DFT results

Within r2SCAN, CuCsPo (P4/nmm) is found to have a Γ-point frequency of the computational cell's topmost phonon branch of 105.4 cm^-1.

CaP2O6 (Cc) was studied in r2SCAN, where its m*_DOS (electrons) equals 0.52 m_e, its CB effective density of states at 300 K equals 9.5e+18 cm^-3, its energy difference between the first and second conduction bands equals 1.01 eV, its mh* (DOS) equals 13 m_e, its valence band effective density of states Nv at 300 K equals 1.2e+21 cm^-3 and its splitting of the top two valence bands equals 0.00 eV.

Within r2SCAN with HSE06 band edges, the V_Br defect in MoNdO₄Br (P1̄) (site 2i at 0.24 0.03 0.48) (remark: further charges may be stable; 4f levels left out) is found to have an E(+/0) - E_VBM of 1.95 eV and an E_CBM - E(+/0) of 1.12 eV.

Mn₂CuTlCl₆ (C2/c) was studied in r2SCAN+U+rVV10, where its Vzz(Mn) equals 2.32 ×10²¹ V/m², its asymmetry parameter of the electric field gradient at Mn equals 0.42, its magnitude of e²qQ/h at the Mn site equals 18.5 MHz and its highest Mn NQR frequency equals 5.39 MHz.

A (101̄0) slab of hexagonal close-packed nickel (terminated by Ni over Ni) was studied in r2SCAN, where its work function equals 4.73 eV. Experiment gives Ni (Fm-3m) a work function of 5.2 eV.

ScSbSi₂Se₆ (R3) was studied in HSE06, where its calculated band-gap energy equals 2.06 eV.

Within r2SCAN, Al₈Ni₄Mg (I4/mmm) is found to have a ⟨q_Bader⟩(Mg) of 1.64 e, a ⟨q_Bader⟩(Ni) of -2.50 e and a ⟨q_Bader⟩(Al) of 1.04 e.

Within r2SCAN+rVV10, VAg₃Se₂S₂ (Cmm2) is found to have an rms displacement of Ag along the a axis at 298 K of 0.197 Å, a √⟨u_b²⟩ of Ag at 298 K of 0.194 Å, an rms vibrational amplitude of silver in the c direction at 298 K of 0.197 Å, an rms displacement of V along the a axis at 298 K of 0.121 Å, a √⟨u_b²⟩ of V at 298 K of 0.118 Å and an rms vibrational amplitude of vanadium in the c direction at 298 K of 0.122 Å.

Within r2SCAN+U, Sr4MnTiO8 (Cmmm) (at 600 K) is found to have a lattice heat conductivity of 3.9 W m⁻¹ K⁻¹, an isotopically pure κph of 3.9 W m⁻¹ K⁻¹, a lattice thermal conductivity of a polycrystal with 100 nm grains of 3.1 W m⁻¹ K⁻¹, a phononic thermal diffusivity of 1.3 mm²/s, a ρc_v of 2.96 MJ/(m³ K) and an anharmonic phonon linewidth as a percentage of phonon frequency (weighted by heat capacity) of 5.0.

ScBiBa₂O₆ (Fm3̄m) was studied in r2SCAN, where its splitting of the top two valence bands equals 0.00 eV.

Within r2SCAN with HSE06 band edges, the Sᵢ defect in Ag₁₀Si₃S₁₁ (P1̄) (in the growth that favours it most) is found to have a ΔEf(q = 0) with the Fermi energy at the VBM of 0.64 eV and a ΔEf(q = -2) with the Fermi energy at the VBM of 4.55 eV.

Within r2SCAN+rVV10 with HSE06 band edges, the Te_Pb defect in rock-salt lead monotelluride (Fm3̄m) (in the growth that favours it most) (remark: further charges may be stable) is found to have a defect formation enthalpy with the Fermi energy at midgap of 1.14 eV.